First-principles data

| Formula | Space group | Theory | Result |
|---|---|---|---|
| hexagonal-diamond germanium | P63/mmc | r²SCAN | cell volume V 91.28 Å³; number of atoms in the cell 4 |
| KNa2TlBrCl3 | Pm | SevenNet-0 (machine-learned potential) | cell volume 233.0 Å³; number of formula units Z 1 |
| Zr6GaSn2 | P-62m | r²SCAN | conventional cell volume 200.3 Å³; number of atoms in the cell 9 |
| TaVIn | Imma | r²SCAN | unit-cell volume (Z = 4) 208.0 Å³ |
| zirconium(IV) oxide | Pca21 | SevenNet-l3i5+D3(BJ) (machine-learned potential) | unit cell volume 139.2 Å³; number of formula units Z 4 |
| Ni10CuPd | P-6m2 | EAM (force field) | cell volume 137.7 Å³; number of formula units Z 1 |
| Ba2NiRuTe6 | P21/c | r²SCAN | cell volume V 2526 Å³; number of atoms in the cell 80; volume per atom 31.58 Å³ |
| ZrTiPd2Cu2In2 | P-4m2 | r2SCAN+SOC | unit cell volume 131.3 Å³; number of formula units Z 1; volume per atom 16.41 Å³ |
| BaAl2Sb2O7 | R32 | r²SCAN | conventional cell volume (hexagonal axes) 620.3 Å³; number of formula units Z 3 |
| PoTe4At5 | I4/mmm | r²SCAN | unit cell volume 886.6 Å³; number of formula units Z 2; volume per atom 44.33 Å³ |
| HfZrCoNi | Amm2 | GGA-PBEsol | cell volume (8 atoms) 125.5 Å³ |
| Ag2In4BiSbTe4 | C222 | PBE0 | cell volume V (Z = 2) 837.3 Å³; volume per atom 34.89 Å³ |
| Zr2VPt | P4/mmm | r²SCAN | conventional cell volume (Z = 1) 74.20 Å³ |
| Ag3IBr2 | P-3m1 | GFN1-xTB (tight binding) | unit cell volume (6 atoms) 158.5 Å³ |
| Cd3ZnS4 | Cmmm | GGA-PBEsol | unit-cell volume (16 atoms) 304.2 Å³ |
| MgAlO(PO4) | P21/c | r²SCAN | cell volume 396.5 Å³; number of atoms in the cell 32; volume per atom 12.39 Å³ |
| Y2ZrGeSe6 | C2/m | r2SCAN+rVV10 | unit cell volume (Z = 2) 534.6 Å³ |
| AlBP2 | P3m1 | GGA-PBEsol | volume of the unit cell (4 atoms) 63.14 Å³ |
| NaLuO2 | R-3m | r2SCAN+rVV10 | unit cell volume (hexagonal axes, 12 atoms) 154.7 Å³ |
| NaSbSe2 | R-3m | r²SCAN | unit-cell volume (hexagonal axes, Z = 3) 310.1 Å³; volume per atom 25.84 Å³ |
| Th2Pd | I4/mcm | PET-OMat-S (machine-learned potential) | volume of the unit cell (Z = 4) 321.2 Å³ |
| Rb2CrU3O12 | R-3m | r2SCAN+U | conventional cell volume (hexagonal axes) 932.6 Å³; number of formula units Z 3 |
| MgY2GeO6 | R-3 | BLYP | unit cell volume (hexagonal axes) 359.3 Å³; number of atoms in the cell 30 |
| Hg2TeO5 | Pna21 | r²SCAN | unit-cell volume (32 atoms) 436.8 Å³; volume per atom 13.65 Å³ |
| FrPdS2 | Cmcm | GGA-PBEsol | cell volume (16 atoms) 580.8 Å³ |
| GeFeH2 | Cmmm | GGA-PBE | cell volume V (Z = 4) 137.3 Å³; volume per atom 8.582 Å³ |
| Cd2SeTe | P-4m2 | r2SCAN+D3(BJ)-ATM | cell volume V 126.1 Å³; number of formula units Z 1 |
| KIn4(PF6)4Br | I4 | r²SCAN | unit cell volume 1108 Å³; number of formula units Z 2 |
| InGa2P2Bi | Cm | GGA-PBEsol | unit cell volume 301.7 Å³; number of formula units Z 2 |
| CdI2-type silicon(IV) sulfide | - | rev-vdW-DF2 | unit cell volume 54.51 Å³; number of formula units Z 1 |
| MnFeAs | F-43m | PET-OMat-S (machine-learned potential) | cell volume 163.5 Å³; number of atoms in the cell 12 |
| Cs2ThUTe6 | Fm-3m | r2SCAN+rVV10 | unit-cell volume 1713 Å³; number of atoms in the cell 40 |